Simulation summary

compound, symmetry, functional, "best power factor with holes, as a mean over directions, by a model fitted to full matrix elements [μW/(cm K²)]"
Be1 Te1, "F-43m, cubic", "a model fitted to full electron-phonon transport (PBEsol, on bands fitted to HSE06's, with spin-orbit coupling)", 27